Simulation summary

As4BrPrSr2Y2 in R-3m, No. 166, temperature: 300, mass of: Y, mass: 167.0 by Boltzmann equation in r²SCAN+rVV10, with Y's mass set to 167 → directionally averaged κ_L at 300 K from the r2SCAN phonon BTE with one element's mass altered 4.02 W/m·K, largest principal value of the r2SCAN BTE lattice thermal conductivity tensor at 300 K with the mass of one element artificially altered 5.05 W/m·K, minimum over directions of the lattice thermal conductivity κ_l at 300 K from r2SCAN Boltzmann transport with mass substitution on one element 1.97 W/m·K, κ_lat anisotropy ratio (max/min) at 300 K from the r2SCAN phonon BTE with mass substitution on a single element 2.56, orientationally averaged lattice thermal conductivity κ_l at 300 K with monoisotopic elements and mass substitution on one species (Peierls–Boltzmann equation, r2SCAN) 4.05 W/m·K, mean fractional linewidth ⟨Γ/ω⟩ at T = 300 K from the phonon BTE (r2SCAN, one element assigned a different mass) 0.86 %